Simulation summary

At the r²SCAN+rVV10 level, KLiSeCl6 [P312] shows an unsigned quadrupole coupling constant (QCC) of Cl of 43.0 MHz and a Cl NQR frequency ν_NQR (highest line) of 21.5 MHz.
According to r²SCAN, the Ru-Cu-Al compound RuCuAl [No. 65] has an unsigned quadrupole coupling constant (QCC) of Al of 5.00 MHz and an Al NQR frequency ν_NQR (highest line) of 1.33 MHz.